Simulation summary

At the r2SCAN level, SnAgTeO6 in C2/c (at 300 kelvin) shows a phonon thermal conductivity of 7.2 W/m-K, a κL (isotopically pure) of 7.3 W/m-K, a κ_lat (grain size 100 nm) of 4.7 W/m-K, a thermal diffusivity of the lattice of 3.0 mm²/s, a ρc_v of 2.40 MJ/(m³ K) and a mode-heat-capacity-weighted average anharmonic linewidth as a percentage of frequency of 1.0.

At the r2SCAN+U level, GaMnLa2O6 in P21/c (at 600 kelvin) shows a phonon thermal conductivity of 2.4 W/m-K, a κL (isotopically pure) of 2.4 W/m-K, a κ_lat (grain size 100 nm) of 2.1 W/m-K, a thermal diffusivity of the lattice of 0.75 mm²/s, a ρc_v of 3.24 MJ/(m³ K) and a mode-heat-capacity-weighted average anharmonic linewidth as a percentage of frequency of 6.8.

According to r2SCAN, BaPdSe2O6 in C2/c (at 300 kelvin) has a phonon thermal conductivity of 1.4 W/m-K, a κL (isotopically pure) of 1.4 W/m-K, a κ_lat (grain size 100 nm) of 1.2 W/m-K, a thermal diffusivity of the lattice of 0.74 mm²/s, a ρc_v of 1.87 MJ/(m³ K) and a mode-heat-capacity-weighted average anharmonic linewidth as a percentage of frequency of 3.8.

At the r2SCAN level, TmTaO4 in P2/c (at 300 K) shows a phonon thermal conductivity of 6.0 W/m-K, a κL (isotopically pure) of 6.0 W/m-K, a κ_lat (grain size 100 nm) of 4.4 W/m-K, a thermal diffusivity of the lattice of 2.3 mm²/s, a ρc_v of 2.65 MJ/(m³ K) and a mode-heat-capacity-weighted average anharmonic linewidth as a percentage of frequency of 2.1.

At the r2SCAN level, GdLa7O12 in I212121 (at 300 kelvin) shows a lattice thermal conductivity along the a axis of 6.0 W/m-K, a LTC along the b-axis of 5.9 W/m-K and a lattice thermal conductivity along the c axis of 5.8 W/m-K.

According to r2SCAN+rVV10, ordered In0.75Al0.25As in P-43m (at 300 kelvin) has a phonon thermal conductivity of 17 W/m-K, a κL (isotopically pure) of 17 W/m-K, a κ_lat (grain size 100 nm) of 6.4 W/m-K, a thermal diffusivity of the lattice of 12 mm²/s, a ρc_v of 1.45 MJ/(m³ K) and a mode-heat-capacity-weighted average anharmonic linewidth as a percentage of frequency of 0.63.

At the r2SCAN+U level, MoGa2InO6 in C2/c (at 300 kelvin) shows a phonon thermal conductivity of 21 W/m-K, a κL (isotopically pure) of 21 W/m-K, a κ_lat (grain size 100 nm) of 8.7 W/m-K, a thermal diffusivity of the lattice of 8.1 mm²/s, a ρc_v of 2.57 MJ/(m³ K) and a mode-heat-capacity-weighted average anharmonic linewidth as a percentage of frequency of 0.80.

According to r2SCAN, KZn4B3O9 in P2/c (at 300 kelvin) has a phonon thermal conductivity of 0.91 W/m-K, a κL (isotopically pure) of 0.92 W/m-K, a κ_lat (grain size 100 nm) of 0.87 W/m-K and a ρc_v of 2.21 MJ/(m³ K).

At the r2SCAN level, TcCaO3 in Pnma (at 600 kelvin) shows a lattice thermal conductivity along the a axis of 4.5 W/m-K, a LTC along the b-axis of 4.4 W/m-K and a lattice thermal conductivity along the c axis of 4.5 W/m-K.

According to r2SCAN+rVV10, ThK2SeS2 in C2/m (at 300 kelvin) has a phonon thermal conductivity of 1.6 W/m-K, a κL (isotopically pure) of 1.6 W/m-K, a κ_lat (grain size 100 nm) of 1.3 W/m-K, a thermal diffusivity of the lattice of 1.2 mm²/s, a ρc_v of 1.32 MJ/(m³ K) and a mode-heat-capacity-weighted average anharmonic linewidth as a percentage of frequency of 2.5.

At the r2SCAN level, ScGeSbO6 in P42nm (at 300 K) shows a phonon thermal conductivity of 20 W/m-K, a κL (isotopically pure) of 21 W/m-K, a κ_lat (grain size 100 nm) of 11 W/m-K, a thermal diffusivity of the lattice of 7.4 mm²/s, a ρc_v of 2.73 MJ/(m³ K) and a mode-heat-capacity-weighted average anharmonic linewidth as a percentage of frequency of 1.1.

At the r2SCAN+rVV10 level, Mn2AgGeTe4 in I-42m (at 300 kelvin) shows a lattice thermal conductivity along the a axis of 1.5 W/m-K, a LTC along the b-axis of 1.5 W/m-K and a lattice thermal conductivity along the c axis of 1.4 W/m-K.

According to r2SCAN, tellurium pentoxide in P21 (at 300 kelvin) has a phonon thermal conductivity of 6.4 W/m-K, a κL (isotopically pure) of 6.5 W/m-K, a κ_lat (grain size 100 nm) of 4.0 W/m-K, a thermal diffusivity of the lattice of 3.0 mm²/s, a ρc_v of 2.15 MJ/(m³ K) and a mode-heat-capacity-weighted average anharmonic linewidth as a percentage of frequency of 1.6.

At the r2SCAN level, Pb2OClF in Cmme (at 300 kelvin) shows a lattice thermal conductivity along the a axis of 2.2 W/m-K, a LTC along the b-axis of 0.85 W/m-K and a lattice thermal conductivity along the c axis of 1.4 W/m-K.

At the r2SCAN level, ordered Ge0.5Si0.5O2 in P3121 (at 300 kelvin) shows a phonon thermal conductivity of 5.9 W/m-K, a κL (isotopically pure) of 6.0 W/m-K, a κ_lat (grain size 100 nm) of 3.9 W/m-K, a thermal diffusivity of the lattice of 2.9 mm²/s, a ρc_v of 2.05 MJ/(m³ K) and a mode-heat-capacity-weighted average anharmonic linewidth as a percentage of frequency of 1.7.